1. CdZr3N4 (I4/mmm): DFT (r2SCAN) cell volume (16 atoms) 197.8 Å³, volume per atom 12.36 Å³
2. tetragonal Ti3Se2 (I4/mmm): r²SCAN+rVV10 cell volume (10 atoms) 185.9 Å³
3. trigonal CdZnS2 (P3m1): r²SCAN+rVV10 unit cell volume 88.32 Å³, number of formula units Z 1, volume per atom 22.08 Å³
4. orthorhombic NaCoGe2O6 (C222): PBE+U volume of the unit cell (Z = 2) 329.4 Å³
5. rhombohedral Ca2RhPt3 (R-3m): DFT-PBEsol unit cell volume (hexagonal axes) 323.9 Å³, number of formula units Z 3
6. ScZr3In3 (P63/m): DFT-PBEsol unit cell volume 307.9 Å³, number of atoms in the cell 14
7. tetragonal MgAl2SnAs4 (I-42m): SevenNet-l3i5+D3(BJ) (machine-learned potential) cell volume V (Z = 2) 401.2 Å³
8. orthorhombic Cu3Au3Ag2In6Sn2 (Fmm2): PET-MAD-S 1.6 (machine-learned potential) unit cell volume (64 atoms) 1274 Å³
9. trigonal Ru4RhNi (P3m1): BEEF-vdW unit cell volume 81.47 Å³, number of atoms in the cell 6, volume per atom 13.58 Å³
10. Li2InCl3 (Immm): BEEF-vdW unit cell volume 280.2 Å³, number of formula units Z 2
11. In4SbBi3 (P4mm): DFT-PBE volume of the unit cell 245.6 Å³, number of formula units Z 1
12. HfTiGe2 (Amm2): PET-MAD-S 1.6 (machine-learned potential) unit-cell volume 137.0 Å³, number of formula units Z 2, volume per atom 17.12 Å³